Simulation summary

According to DFT-r2SCAN, Na2ScO6I (#148) has a heat of formation of -1.84 eV/atom.
According to DFT-r2SCAN, Sr2Au15Sb2 (#166) has an optical dielectric constant (real part, 633 nm) of -9.1 and an Im(ε) at 633 nm of 15.